{"compound": "trigonal C1 In1 Mg2", "space_group": "P3m1", "method": "DFT-r2SCAN", "unit cell volume [Å³]": 1245, "number of atoms in the cell": 64}
{"compound": "orthorhombic Cr2 Mo1 N3", "space_group": "Immm", "method": "MACE-MPA-0 (machine-learned potential)", "unit cell volume [Å³]": 109.6, "number of formula units Z": 2}
{"compound": "monoclinic Ca1 Hf1 La2 O6", "space_group": "P2₁/c", "method": "DFT-PBEsol", "unit cell volume (Z = 2) [Å³]": 284.2}
{"compound": "hexagonal La1 Pd1 Si1", "space_group": "P6̄m2", "method": "BEEF-vdW", "unit cell volume (Z = 1) [Å³]": 67.98}
{"compound": "orthorhombic Mg1 S4 Ta2", "space_group": "Imm2", "method": "DFT-r2SCAN", "unit cell volume (Z = 2) [Å³]": 256.6}
{"compound": "tetragonal Ge1 In2 S1", "space_group": "I4̄2d", "method": "PET-MAD-S 1.6 (machine-learned potential)", "unit cell volume [Å³]": 441.6, "number of atoms in the cell": 16, "volume per atom [Å³]": 27.60}
{"compound": "monoclinic Al3 Ga1 Ge4 Se4", "space_group": "C2/m", "method": "rVV10", "unit cell volume [Å³]": 1218, "number of formula units Z": 4}
{"compound": "cubic ordered GaSb₀.₇₅P₀.₂₅", "space_group": "P4̄3m", "method": "DFT (LDA)", "unit cell volume [Å³]": 207.3, "number of atoms in the cell": 8}
{"compound": "orthorhombic Al2 As3 Ga2 P1", "space_group": "Cmm2", "method": "DFT (LDA)", "unit cell volume [Å³]": 348.2, "number of atoms in the cell": 16}
{"compound": "triclinic F7 Pb1 Sb1", "space_group": "P1̄", "method": "rVV10", "unit cell volume (18 atoms) [Å³]": 255.2}
{"compound": "BiIn2SnSe4", "space_group": "P2/m", "method": "r²SCAN+rVV10", "unit cell volume [Å³]": 213.7, "number of formula units Z": 1, "volume per atom [Å³]": 26.71}
{"compound": "monoclinic Al3 S4 Sb1 Se2", "space_group": "Cm", "method": "DFT-HSE06", "unit cell volume (Z = 2) [Å³]": 531.2, "volume per atom [Å³]": 26.56}
{"compound": "VSe", "space_group": "P63/mmc", "method": "DFT-r2SCAN", "unit cell volume (Z = 2) [Å³]": 73.68}
{"compound": "monoclinic Hf2 Nb1 O8 W1", "space_group": "Pm", "method": "DFT-PBEsol", "unit cell volume (Z = 1) [Å³]": 143.6, "volume per atom [Å³]": 11.97}
{"compound": "monoclinic Fe3 Ni7", "space_group": "C2/m", "method": "MEAM (force field)", "unit cell volume [Å³]": 225.7, "number of formula units Z": 2}
{"compound": "Co2AlO4", "space_group": "Fd-3m", "method": "DFT-PBEsol", "unit cell volume (Z = 8) [Å³]": 541.9}
{"compound": "monoclinic Co3 Ni1 Si8", "space_group": "C2/m", "method": "PET-MAD-S 1.6 (machine-learned potential)", "unit cell volume [Å³]": 301.1, "number of atoms in the cell": 24}
{"compound": "orthorhombic Ni3 Zr2", "space_group": "Cmce", "method": "DFT-r2SCAN", "unit cell volume (20 atoms) [Å³]": 303.6, "volume per atom [Å³]": 15.18}
{"compound": "hexagonal Cs₂AgCrCl₆", "method": "DFT-PBE", "unit cell volume (hexagonal axes) [Å³]": 1752, "number of atoms in the cell": 60, "volume per atom [Å³]": 29.20}
{"compound": "trigonal In2 S1 Se1", "space_group": "P3m1", "method": "DFT (LDA)", "unit cell volume [Å³]": 212.6, "number of formula units Z": 2}
{"compound": "orthorhombic N3 Nb1 Ta2", "space_group": "Amm2", "method": "r²SCAN+rVV10+SOC", "unit cell volume [Å³]": 128.8, "number of formula units Z": 2}
{"compound": "orthorhombic As3 Cu8 Se1", "space_group": "Pmma", "method": "DFT-r2SCAN", "unit cell volume [Å³]": 339.8, "number of atoms in the cell": 24, "volume per atom [Å³]": 14.16}
{"compound": "Pt4SiGe3", "space_group": "Pm", "method": "revTPSS", "unit cell volume [Å³]": 124.3, "number of atoms in the cell": 8}
{"compound": "MgZnSe2", "space_group": "Pmc21", "method": "r²SCAN+rVV10", "unit cell volume (16 atoms) [Å³]": 386.9, "volume per atom [Å³]": 24.18}